- Er2ReB6 in Pbam: r2SCAN Er 5d partial density of states at the Fermi level per eV per Er atom 0.15, Re 5d partial density of states at the Fermi level per eV per Re atom 0.81, B 2p partial density of states at the Fermi level per eV per B atom 0.083
- SrNb2O4 in Pbcm, temperature: 300, mass of: Sr, mass: 26.0: Boltzmann equation in r2SCAN, with Sr's mass set to 26 orientation-averaged phonon thermal conductivity at 300 K from the Boltzmann transport equation using r²SCAN and a modified mass for one element 29.66 W m-1 K-1, maximum directional κ_L at 300 K from the r2SCAN phonon Boltzmann transport equation with one element's mass modified 39.78 W m-1 K-1, lowest directional κ_L at 300 K (r2SCAN, phonon BTE, mass of one element altered) 11.13 W m-1 K-1, ratio of maximum to minimum directional lattice thermal conductivity at 300 K from the Boltzmann transport equation with r2SCAN and an altered atomic mass for one element 3.57, isotopically pure average lattice thermal conductivity at 300 K (r2SCAN, BTE, one element's mass changed) 29.84 W m-1 K-1, average frequency-normalised phonon broadening at 300 K from Boltzmann transport in r2SCAN with a modified mass for one element 0.51 %
- SrZn2Sb2 in Amm2: r2SCAN+rVV10 formation energy -0.5 eV per atom
- Mg2Cd2Se3S in P1: PBEsol+D3(BJ) (remark: doubtful: it includes the strain energy of another functional's geometry) formation energy -0.8 eV per atom
- high-temperature barium germanate (001)/tetragonal InGaAs2(001) [zincblende (100)] interface: r2SCAN+rVV10 separation work 0.764 J/m^2, shortest interatomic distance across the interface 1.93 angstrom, interface dipole -1.99 eV
- Mg2Pt3In2 in R-3m: r2SCAN DOS at the Fermi level 0.23 per eV per atom
- Ti5TaRh2 in I4/mmm: r2SCAN EFG tensor eigenvalue V_zz for Ta -15.8 ×10²¹ V/m², tantalum electric field gradient (EFG) asymmetry parameter 0.10, modulus of the tantalum nuclear quadrupole coupling e²Qq/h 1209 MHz, position of the highest-frequency peak in the tantalum NQR spectrum 259 MHz, EFG tensor eigenvalue V_zz for Rh 9.28 ×10²¹ V/m², rhodium electric field gradient (EFG) asymmetry parameter 0.24
- MnFeGe2 in P4/mmm: WC (remark: doubtful: it includes the strain energy of another functional's geometry) formation energy 0.0 eV per atom
- hexagonal ZrO in P-62m: r2SCAN rate of change of the top mode's frequency with pressure 4.8 cm-1/GPa, mode Grüneisen parameter γ of the highest optical phonon 1.92, γ_min for phonon modes with ω ≥ 50 cm-1 1.0, modulus of volume elasticity 210 GPa
- Li6Al3TaF20 in Cmm2: r2SCAN magnetic moment 0.0 Bohr magnetons per atom
- MgZnSSe in P-4m2, +3% biaxial strain in the (001) plane: mTASK computed E_g (direct) 3.943 eV
- ScInS3 in Cmc21, Mg on In's site: HSE06 charge-state transition level (-/+) referenced to the VBM 0.32 eV, charge-state transition level (-/+) under the CBM 2.36 eV
- Mg2LaCu in F-43m: MACE-MPA-0 (machine-learned potential) (remark: without LO-TO splitting) highest optical phonon frequency at Γ 243 1/cm
- CeRuH6 in R-3m: r2SCAN electron effective mass in the ab plane 18 mₑ, electron mass parallel to the c-axis 18 mₑ
- Ta2V3C4 in C2/m: r2SCAN G-modulus 166 GPa, modulus of elasticity 412 GPa, transverse contraction ratio 0.24, ρ_calc 9.76 g/cc, bulk modulus of elasticity 264 GPa, universal anisotropic index 0.16
- ordered Cd0.8Zn0.2O in I4: r2SCAN+SOC (remark: The undoped crystal's own electrons and holes change the coefficient by 10 μV/K or more up to 10¹⁹ per cm³ at 300 K, up to 10²⁰ at 600 K and up to 10²⁰ at 900 K, and the second set's often at heavier doping and lower temperature too. Those values, of which some even have their sign reversed, hang on the gap, and on giving electrons and holes the same relaxation time. r2SCAN usually makes a gap too narrow. HSE06 gives these bands a gap of 1.05 eV) intrinsic σ/τ along the a axis at 300 K 0.074 ×10¹⁸ per Ω m s, intrinsic σ/τ along the a axis at 600 K 1.3 ×10¹⁸ per Ω m s, intrinsic σ/τ along the a axis at 900 K 3.9 ×10¹⁸ per Ω m s, intrinsic σ/τ along c at 300 K 0.067 ×10¹⁸ per Ω m s, intrinsic σ/τ along c at 600 K 1.3 ×10¹⁸ per Ω m s, intrinsic σ/τ along c at 900 K 3.9 ×10¹⁸ per Ω m s
- wolframite-type ScTaO4, Sc_Ta defect: r2SCAN with HSE06 band edges (remark: further charges may be stable) unpaired electron count at charge +3 1, unpaired electron count at charge +2 0.00, unpaired electron count at charge -1 1, unpaired electron count at charge -2 0.00
- Y2Pt4Zn3Al in P-4m2: r2SCAN bandwidth of hyperbolic dispersion 0.00 eV, mean ε2 over 800–2500 nm (interband only, no Drude term) 40
- Ag3NbTe2S2 in Cmm2: r2SCAN+SOC energy separation of the spin-split valence bands 22 meV, coefficient α of the SOC-induced valence-band spin splitting 0.39 eV Å, conduction band spin-splitting energy 0.00 meV, conduction-band spin-splitting coefficient α 0.07 eV Å
- RbSr2AtO6 in R-3: r2SCAN shifted to the HSE06 gap direct optical absorption onset E_onset at 1 μm⁻¹ 3.50 eV, computed excess of the optical onset over the energy gap 0.53 eV, direct optical absorption onset E_onset at 10 μm⁻¹ 4.15 eV, direct optical absorption coefficient α at λ = 589 nm 0.00 per μm, limiting efficiency of a 0.5-micrometre-thick solar cell based on the direct absorption spectrum 1.2 %
- CaAl2O4 in P21/c, interstitial Al: r2SCAN with HSE06 band edges (remark: further charges may be stable) ZPL energy for hole capture by the +1 charge state 4.52 eV, relaxation energy for hole capture in charge state +1 1.89 eV, average phonon energy ⟨ħω⟩ for hole trapping at a defect of charge +1 60 meV, lower bound on the Huang–Rhys factor S for hole capture in charge state +1 31.2, classical barrier for nonradiative hole capture in charge state +1 0.92 eV, vertical emission energy for radiative hole capture by the +1 state 2.63 eV
- SmOsGe in I4/mmm: r2SCAN cell volume per atom 21 Å³ per atom
- Na2AgBiS4 in P4/n, P-4 order with 33% unlike pairs: r2SCAN formation energy -0.5 eV per atom
- La3Rh6Sb5 in Pmmn: r2SCAN incompressibility 106 GPa